Calculated properties

At the r2SCAN level, antimony-121 Mössbauer spectra of AgSbOSe (space group P4/nmm) shows an isomer shift against InSb (Sb) of -8.55 mm/s, a quadrupole coupling (Sb) of 2.65 mm/s, a field gradient Vzz (Sb) of -6.04 ×10²¹ V/m² and a field gradient's asymmetry (Sb) of 0.00.
At the r2SCAN level, antimony-121 Mössbauer spectra of Ag3Ca3Sb2As (space group P-62m) shows an isomer shift against InSb (Sb) of 1.42 mm/s, a quadrupole coupling (Sb) of 7.64 mm/s, a field gradient Vzz (Sb) of -17.4 ×10²¹ V/m² and a field gradient's asymmetry (Sb) of 0.00.
According to r2SCAN, the 121Sb Mössbauer spectrum of Au4InSb (space group Cm) has an isomer shift against InSb (Sb) of -1.76 mm/s, a quadrupole coupling (Sb) of 3.61 mm/s, a field gradient Vzz (Sb) of -8.23 ×10²¹ V/m² and a field gradient's asymmetry (Sb) of 0.67.
At the r2SCAN level, antimony-121 Mössbauer spectra of V3Ti3Sb2 (space group R32) shows an isomer shift against InSb (Sb) of 3.21 mm/s, a quadrupole coupling (Sb) of -0.23 mm/s, a field gradient Vzz (Sb) of 0.53 ×10²¹ V/m² and a field gradient's asymmetry (Sb) of 0.85.
At the r2SCAN level, antimony-121 Mössbauer spectra of Nb5Sb4 (space group I4/m) shows an isomer shift against InSb (Sb) of 0.51 mm/s, a quadrupole coupling (Sb) of 6.61 mm/s, a field gradient Vzz (Sb) of -15.1 ×10²¹ V/m² and a field gradient's asymmetry (Sb) of 0.15.
According to r²SCAN+rVV10, antimony-121 Mössbauer spectra of IrY6Sb2 (space group P-62m) has an isomer shift against InSb (Sb) of 1.76 mm/s, a quadrupole coupling (Sb) of 1.00 mm/s, a field gradient Vzz (Sb) of -2.28 ×10²¹ V/m² and a field gradient's asymmetry (Sb) of 0.00.
At the r²SCAN+rVV10 level, the 121Sb Mössbauer spectrum of K2CuSb (space group Cmcm) shows an isomer shift against InSb (Sb) of 1.42 mm/s, a quadrupole coupling (Sb) of 0.75 mm/s, a field gradient Vzz (Sb) of -1.71 ×10²¹ V/m² and a field gradient's asymmetry (Sb) of 0.93.
At the r2SCAN level, the 121Sb Mössbauer spectrum of V3SbO9 (space group Cc) shows an isomer shift against InSb (Sb) of -6.12 mm/s, a quadrupole coupling (Sb) of 12.27 mm/s, a field gradient Vzz (Sb) of -28.0 ×10²¹ V/m² and a field gradient's asymmetry (Sb) of 0.16.
According to r2SCAN, the 121Sb Mössbauer spectrum of Au3SnSb2 (space group I4/mmm) has an isomer shift against InSb (Sb) of -1.59 mm/s, a quadrupole coupling (Sb) of 3.64 mm/s, a field gradient Vzz (Sb) of -8.30 ×10²¹ V/m² and a field gradient's asymmetry (Sb) of 0.00.
At the r²SCAN+rVV10 level, the 121Sb Mössbauer spectrum of Sn3SbSe2 (space group Pnma) shows an isomer shift against InSb (Sb) of -0.83 mm/s, a quadrupole coupling (Sb) of -5.35 mm/s, a field gradient Vzz (Sb) of 12.2 ×10²¹ V/m² and a field gradient's asymmetry (Sb) of 0.28.
According to r²SCAN+rVV10, the 121Sb Mössbauer spectrum of C18H15Br2Sb (space group Fdd2) has an isomer shift against InSb (Sb) of 2.38 mm/s, a quadrupole coupling (Sb) of -16.26 mm/s, a field gradient Vzz (Sb) of 37.1 ×10²¹ V/m² and a field gradient's asymmetry (Sb) of 0.10.
According to r2SCAN, antimony-121 Mössbauer spectra of Y10Ge3Sb3 (space group P-62m) has an isomer shift against InSb (Sb) of 1.66 mm/s, a quadrupole coupling (Sb) of -3.99 mm/s, a field gradient Vzz (Sb) of 9.11 ×10²¹ V/m² and a field gradient's asymmetry (Sb) of 0.22.
At the r²SCAN+rVV10 level, antimony-121 Mössbauer spectra of CuFr4Sb2Cl12 (space group C2/m) shows an isomer shift against InSb (Sb) of -7.91 mm/s, a quadrupole coupling (Sb) of 3.15 mm/s, a field gradient Vzz (Sb) of -7.19 ×10²¹ V/m² and a field gradient's asymmetry (Sb) of 0.38.
According to r2SCAN, antimony-121 Mössbauer spectra of Bi2Sc5Sb2 (space group Cmce) has an isomer shift against InSb (Sb) of 1.48 mm/s, a quadrupole coupling (Sb) of -1.89 mm/s, a field gradient Vzz (Sb) of 4.31 ×10²¹ V/m² and a field gradient's asymmetry (Sb) of 0.18.
According to r2SCAN, the 121Sb Mössbauer spectrum of Cs3BiSb2O6 (space group P-3m1) has an isomer shift against InSb (Sb) of 0.13 mm/s, a quadrupole coupling (Sb) of 11.55 mm/s, a field gradient Vzz (Sb) of -26.3 ×10²¹ V/m² and a field gradient's asymmetry (Sb) of 0.00.
At the r2SCAN level, antimony-121 Mössbauer spectra of LuRb3Sb2O6 (space group P-3m1) shows an isomer shift against InSb (Sb) of 0.63 mm/s, a quadrupole coupling (Sb) of 13.25 mm/s, a field gradient Vzz (Sb) of -30.2 ×10²¹ V/m² and a field gradient's asymmetry (Sb) of 0.00.
According to r²SCAN+rVV10, the 121Sb Mössbauer spectrum of CdInSbTe (space group R3m) has an isomer shift against InSb (Sb) of 0.61 mm/s, a quadrupole coupling (Sb) of 3.34 mm/s, a field gradient Vzz (Sb) of -7.62 ×10²¹ V/m² and a field gradient's asymmetry (Sb) of 0.00.
At the r2SCAN level, antimony-121 Mössbauer spectra of Sn3Zr10Sb3 (space group P-62m) shows an isomer shift against InSb (Sb) of 2.12 mm/s, a quadrupole coupling (Sb) of 4.20 mm/s, a field gradient Vzz (Sb) of -9.57 ×10²¹ V/m² and a field gradient's asymmetry (Sb) of 0.88.